crystal  symmetry  method  calculated min. direct gap minus Eg (TASK mGGA) [eV]
orthorhombic silicon monotelluride  Cmc21, #36  TASK  0.14
tetragonal Zn(NH2)F  I4mm, #107  TASK  0.67
tetragonal Sr2AgSc2Ge2VO12  I41/acd, #142  TASK  0.01
tetragonal ordered InAs0.25P0.75  I-42m, #121  TASK  0.00